{"formula": "HfV47N24", "sg": "Cm", "xc": "r2SCAN", "volume of the conventional unit cell [Å³]": 1502, "number of formula units Z": 2}
{"formula": "tetragonal Sr₂TiNbO₆", "sg": "P4/mmm, No. 123", "xc": "PW91", "conventional cell volume [Å³]": 130.0, "number of formula units Z": 1}
{"formula": "orthorhombic Na₅InO₄", "sg": "Pmmn, No. 59", "xc": "HSE06", "unit cell volume [Å³]": 305.8, "number of atoms in the cell": 20}
{"formula": "CaSnTe2", "sg": "Pm", "xc": "r2SCAN+rVV10", "volume of the unit cell (4 atoms) [Å³]": 128.6}
{"formula": "SrHfO3", "sg": "Imma", "xc": "SevenNet-0 (machine-learned potential)", "volume of the conventional unit cell [Å³]": 278.4, "number of formula units Z": 4}
{"formula": "tetragonal Cu₂GaAlTe₄", "sg": "I4̄2m, No. 121", "xc": "PBEsol", "unit cell volume [Å³]": 428.8, "number of formula units Z": 2, "volume per atom [Å³]": 26.80}
{"formula": "tetragonal iron digermanide (FeGe₂)", "sg": "I4/mcm, No. 140", "xc": "r2SCAN", "volume of the unit cell [Å³]": 172.0, "number of atoms in the cell": 12, "volume per atom [Å³]": 14.33}
{"formula": "K2RuOs3O12", "sg": "C2", "xc": "r2SCAN", "cell volume V [Å³]": 513.4, "number of atoms in the cell": 36, "volume per atom [Å³]": 14.26}
{"formula": "trigonal KLaGeF₆", "sg": "P3, No. 143", "xc": "r2SCAN", "volume of the unit cell (9 atoms) [Å³]": 139.7}
{"formula": "A15 Nb3Pt", "sg": "Pm-3n", "xc": "r2SCAN", "unit-cell volume [Å³]": 138.2, "number of atoms in the cell": 8}
{"formula": "tetragonal Ba₂IrO₄", "sg": "I4/mmm, No. 139", "xc": "r2SCAN", "unit cell volume (Z = 2) [Å³]": 215.0}
{"formula": "monoclinic Sn₂PbSiO₈", "sg": "C2, No. 5", "xc": "MACE-MPA-0+D3(BJ) (machine-learned potential)", "cell volume V (24 atoms) [Å³]": 332.3}
{"formula": "monoclinic ScInSe₃", "sg": "P2/c, No. 13", "xc": "r2SCAN+rVV10", "cell volume [Å³]": 1989, "number of formula units Z": 16}
{"formula": "orthorhombic Ca₅LaMg₆", "sg": "Immm, No. 71", "xc": "r2SCAN", "unit cell volume (24 atoms) [Å³]": 755.0}
{"formula": "rhombohedral RuCo₂PdSi₈", "sg": "R3m, No. 160", "xc": "PBE", "cell volume (hexagonal axes, Z = 3) [Å³]": 511.3, "volume per atom [Å³]": 14.20}
{"formula": "K2LiOsO6", "sg": "Imm2", "xc": "r2SCAN", "cell volume V [Å³]": 262.4, "number of atoms in the cell": 20}
{"formula": "Ga4AlP3Sb2", "sg": "Imm2", "xc": "PBEsol", "volume of the conventional unit cell [Å³]": 466.9, "number of atoms in the cell": 20}
{"formula": "PbCdSTe", "sg": "P3m1", "xc": "PET-OMAD-S (machine-learned potential)", "unit cell volume [Å³]": 132.2, "number of formula units Z": 1, "volume per atom [Å³]": 33.04}
{"formula": "orthorhombic Y₂Cu₂Al", "sg": "Immm, No. 71", "xc": "r2SCAN", "unit-cell volume (10 atoms) [Å³]": 199.7}
{"formula": "SrSi2", "sg": "P4332", "xc": "r2SCAN", "volume of the unit cell (Z = 4) [Å³]": 279.7}
{"formula": "rhombohedral CaYIr₃Pt", "sg": "R3m, No. 160", "xc": "r2SCAN", "unit cell volume (hexagonal axes) [Å³]": 323.3, "number of atoms in the cell": 18}
{"formula": "AgP3Se6", "sg": "C2", "xc": "r2SCAN+D4", "unit cell volume (Z = 2) [Å³]": 482.2}
{"formula": "monoclinic FrAlHBr₃", "sg": "P2₁/c, No. 14", "xc": "HSE06+D3", "unit cell volume (Z = 4) [Å³]": 761.8, "volume per atom [Å³]": 31.74}
{"formula": "trigonal TiTa₅C₆", "sg": "P3̄m1, No. 164", "xc": "PBEsol", "volume of the unit cell (12 atoms) [Å³]": 129.4}
{"formula": "tetragonal RhPtCu₄", "sg": "P4/mmm, No. 123", "xc": "BEEF-vdW", "cell volume V (6 atoms) [Å³]": 79.89}
{"formula": "monoclinic C₉H₇Br₂NO₂", "sg": "Cc, No. 9", "xc": "r2SCAN+rVV10", "volume of the conventional unit cell (84 atoms) [Å³]": 956.8}
{"formula": "Y2OBr2", "sg": "C2/m", "xc": "rev-vdW-DF2", "conventional cell volume (20 atoms) [Å³]": 506.0}
{"formula": "monoclinic SnPt₂Se₆", "sg": "C2/m, No. 12", "xc": "r2SCAN+D3(BJ)", "cell volume (18 atoms) [Å³]": 420.3, "volume per atom [Å³]": 23.35}
{"formula": "orthorhombic lead sulphide (PbS)", "sg": "Cmcm, No. 63", "xc": "r2SCAN+rVV10", "unit cell volume (8 atoms) [Å³]": 206.4, "volume per atom [Å³]": 25.80}
{"formula": "tetragonal Y₄HfN₅", "sg": "I4/m, No. 87", "xc": "PET-OMAD-S (machine-learned potential)", "volume of the conventional unit cell [Å³]": 270.6, "number of atoms in the cell": 20}
{"formula": "NbGa", "sg": "Cmcm", "xc": "PBEsol", "conventional cell volume (8 atoms) [Å³]": 129.3}
{"formula": "tetragonal CrBe₄H₄", "sg": "I4/mmm, No. 139", "xc": "PBEsol", "conventional cell volume (Z = 2) [Å³]": 133.7}